According to PBEsol, GaSbO4 (space group C2/m) has a conventional cell volume (24 atoms) of 301.5 Å³.
At the vdW-DF level, FeSb2 (space group Pnnm) shows a unit-cell volume (Z = 2) of 131.9 Å³.
According to PBE, PbSnSSe (space group Pmm2) has a volume of the unit cell (4 atoms) of 112.9 Å³.
At the HSE06 level, Ru3Co2RhAl6 (space group Cmmm) shows a unit cell volume (24 atoms) of 301.3 Å³.